Computed values

orthorhombic BaCu3Ga2 (Cmcm, #63) by r2SCAN → DOS at E_F 0.44 per eV per atom
Ga3AlPAs3 (Pmm2), -3% biaxial strain in the (001) plane by r2SCAN → cell length a 3.855 Å, cell length b 3.855 Å, lattice constant c 11.51 Å, mass density 4.774 g/cm³, average distance from each atom to its closest neighbor 2.398 Å, shortest Ga nearest-neighbour distance 2.365 Å
NiPd2Pt (P4mm) by r2SCAN → Ni 3d partial density of states at the Fermi level per eV per Ni atom 0.78, Pd 4d partial density of states at the Fermi level per eV per Pd atom 0.55, Pt 5d partial density of states at the Fermi level per eV per Pt atom 0.60
triclinic NaFe2(HPO4)(PO4) (P-1, #2) by r2SCAN+U → 3d orbital population per Fe atom (occupied states) 6.2, mean energy of the filled iron 3d states measured from the valence band edge -3.36 eV, 1s orbital population per H atom (occupied states) 0.4, mean energy of the filled hydrogen 1s states measured from the valence band edge -9.45 eV, 3p orbital population per P atom (occupied states) 1.1, mean energy of the filled phosphorus 3p states measured from the valence band edge -6.84 eV
CdIn5Ga2As6Sb2 (Cm), far pair by r2SCAN → cell length a 14.99 Å, cell length b 16.94 Å, lattice constant c 8.691 Å, shortest Cd–Cd distance 7.494 Å
tetragonal La8Ge5Se (I-4, #82) by r2SCAN → saturation magnetization 0.048 T, spin polarization at the Fermi level 37 %
hexagonal Cu2SbTe2 (P6_3/mmc, #194) by r2SCAN+rVV10 → V_zz(Cu) 0.27 ×10²¹ V/m², EFG asymmetry (Cu) 0.00, modulus of the copper nuclear quadrupole coupling e²Qq/h 1.46 MHz, highest NQR transition frequency for Cu 0.731 MHz, V_zz(Sb) 19.1 ×10²¹ V/m², EFG asymmetry (Sb) 0.00
tetragonal Mg2Rh3In (P4/mmm, #123) by r2SCAN → volume 15.3 Å3/atom
ZrFeRhGa (F-43m) by PBEsol → DOS near E_F (about ±0.2 eV) 0.160 states/eV per atom, avg. Fermi velocity v_F 2.842 10⁵ m/s, G_VRH 90.76 GPa, Hill-averaged Young's modulus 236.4 GPa, C11 312.7 GPa, C12 142.8 GPa
monoclinic BaN2 (C2/c, #15) by PBEsol → bulk modulus B 58 GPa
hexagonal Ta3SnB2 (P6_3/mmc, #194) by r2SCAN → density of states at the Fermi energy including spin-orbit interaction 0.34 per eV per atom
rhombohedral Zr6Nb (R-3, #148) by r2SCAN → frequency of the lowest Γ-point optical mode (negative values denote imaginary frequencies) 33.80 cm⁻¹
monoclinic K3LaBi2Te6 (C2/m, #12) by r2SCAN+rVV10 → volume 37.1 Å3/atom
TiMnH (P4/nmm) by r2SCAN → bulk modulus B 106 GPa
monoclinic Ba4PdAu2 (C2/m, #12) by r2SCAN → V_zz(Pd) -2.16 ×10²¹ V/m², EFG asymmetry (Pd) 0.18, modulus of the palladium nuclear quadrupole coupling e²Qq/h 34.5 MHz, highest NQR transition frequency for Pd 10.3 MHz
Cu3SF2 (Imm2) by r2SCAN → ε_2^inter(0.5 eV) 0.13, ε_2^inter(0.75 eV) 2.6, ε_2^inter(1 eV) 5.5, ε_2^inter(1.25 eV) 6.9, ε_2^inter(1.5 eV) 3.6, ε_2^inter(2 eV) 3.3